formula & space group & case & theory & remark & result \\
\hline
Pb2O3 & P21/c & at 300 K & r2SCAN & - & wavenumber below which vibrational modes carry 50% of the heat current 34 cm^-1; wavenumber below which vibrational modes carry 90% of the heat current 181 cm^-1 \\
Na₃GaB₄O₉ & P2₁/m, No. 11 & (100) surface, Na-terminated, with 2 O beneath & r2SCAN & - & perpendicular relaxation of the outermost sodium atoms away from the slab's central plane -0.01 Å \\
amorphous Al₀.₆₁Si₀.₂₁Ti₀.₁₈O₁.₆₉₅ & - & - & r2SCAN with HSE06's shift & a learned potential made the glass & computed optical band gap (Tauc) 4.381 eV; index of refraction (n) for 633 nm light 1.751 \\
BaLa₂ZnS₅ & I4/mcm, No. 140 & n-type conduction & r2SCAN with spin–orbit coupling & - & S at carrier concentration 1e+18 cm⁻³ and T = 600 K -524 μV K⁻¹; S at carrier concentration 1e+19 cm⁻³ and T = 600 K -328 μV K⁻¹; S at carrier concentration 1e+20 cm⁻³ and T = 600 K -152 μV K⁻¹; S at carrier concentration 1e+21 cm⁻³ and T = 600 K -42 μV K⁻¹ \\
rhombohedral lanthanum oxyfluoride & R3̄m, No. 166 & - & r2SCAN shifted to the HSE06 gap & - & long-wavelength refractive index 1.82; electronic dielectric constant 3.30; optical constant n at 589 nm 1.84; optical anisotropy Δn in the long-wavelength limit 0.022; refractive-index anisotropy at 589 nm 0.024; νd 50 \\
BeSiAsP & I2₁2₁2₁, No. 24 & oxygen incorporated on the arsenic sublattice (O(As)) & r2SCAN with HSE06 band edges & - & number of unpaired electrons in the +1 charge state 0.00; number of unpaired electrons in the 0 charge state 1; number of unpaired electrons in the -1 charge state 0.00 \\
VW₆Mo & P4/mmm, No. 123 & - & r2SCAN & - & N(EF) 0.37 per eV per atom \\
Np₂Mo₃Si₄ & P2₁/c, No. 14 & - & r2SCAN & - & density of states at the Fermi energy including spin-orbit interaction 0.55 per eV per atom \\
MgZnSe2 & R3m & -3.6% biaxial strain in the (0001) plane, other dimensions held & HSE06 & - & computed smallest direct gap 2.996 eV \\
NiAs-type beryllium telluride & P6₃/mmc, No. 194 & - & r2SCAN & - & Re(ε) at 633 nm 29; imaginary part of the dielectric function at 633 nm 11 \\
UAl₃ (uranium trialuminide) & Pm3̄m, No. 221 & - & r2SCAN+rVV10 & in its own antiferromagnetic order & magnetization M 0.00 μB per atom \\
Ba₃ScGe & P4/nmm, No. 129 & - & r2SCAN & - & largest local moment 0.18 μB; saturation magnetic polarisation Js 0.00 T; abs((N_↑ − N_↓)/(N_↑ + N_↓)) at EF 0.00 % \\